DFT results

WOCl4 (tungsten(VI) oxytetrachloride) (space group I4) by r²SCAN and r²SCAN+rVV10 -> largest linear electro-optic coefficient 10.8 pm/V, largest product of the cubed refractive index and the Pockels coefficient 81.8 pm/V, maximum n³r/ε with ε along the applied field 14.9 pm/V
Ca6Te5 (space group C2/m) by hybrid DFT (HSE06) -> calculated E_gap 0.76 eV
CuY2Si3 (space group P6/mmm) by DFT (r2SCAN) -> bulk modulus B 106 GPa
MgHfIrAl (space group F-43m) by DFT (r2SCAN) -> energy above hull (E_hull) 56 meV/atom, cohesion energy 5.40 eV per atom, ρ 10.76 g/cm^3, formation energy E_f calculated with spin–orbit coupling (SOC) -0.710 eV per atom
SnCu2SrSb2 (space group P-3m1) by r²SCAN+SOC -> density of states within about 0.4 eV of the Fermi energy 0.176 states/eV per atom
LaCuHf2N4 (space group Cmcm), O on N's site, site 4c at 0 0.44 0.25 by hybrid DFT (HSE06) (remark: further charges may be stable) -> donor level (+/0) above Ev 1.01 eV, donor level (+/0) below Ec 0.00 eV
PdZn8Ca7O16 (space group Pmn21), (130) facet by DFT (r2SCAN) -> specific surface energy 1.06 J/m²
6H-rubidium magnesium hydride by r²SCAN with spin–orbit coupling -> spin splitting of the valence band 0.00 meV, valence-band spin-splitting strength αv 0.00 eV Å, CB spin splitting 0.00 meV, conduction-band spin-splitting coefficient α 0.00 eV Å
tetragonal diplatinum silicide, Sc at infinite dilution by DFT (r2SCAN) (remark: it replaces Si; with a chemical potential of -1.88 eV for the replaced atom) -> ΔH_sol (elemental solute reference) -2.00 eV
LiSiON (space group Pca21) by hybrid DFT (HSE06) -> calculated direct band gap 7.20 eV, calculated Eg (with SOC) 7.14 eV
InMg2CuSe4 (space group Cm) by r²SCAN+rVV10 -> average volume per atom 25.1 Å³/atom
WAuSe3 (space group P-3m1) by r²SCAN+rVV10 -> magnetic moment per atom 0.00 μ_B/atom